Simulation summary

| Crystal | Symmetry | Case | Theory | Binding energy of the lowest zero-momentum exciton [eV] | Index of refraction at 589 nm (excitons included) |
|---|---|---|---|---|---|
| Ba3Sc4O9 | R-3 | -3% biaxial strain in the (0001) plane, other dimensions held | HSE06+BSE | 0.521 | 2.184 |